Computed values

When a statistically disordered mixed crystal of Mn0.25Nb0.75B2 (P6/mmm) is calculated with r2SCAN, the atomic volume is 9.1 Å³/atom.

When hexagonal TiAlB4 (titanium aluminum boride) (P6/mmm) (2 + 2 superlattice) is calculated with PET-MAD-S 1.6 (machine-learned potential), the atomic volume is 8.4 Å³/atom.

We ran r2SCAN on TiOF (P41212) and found that its atomic volume is 11.5 Å³/atom.

When orthorhombic Sr2CaSb2 (strontium calcium antimonide) (Cmc2_1) is calculated with mBEEF, the atomic volume is 38.5 Å³/atom.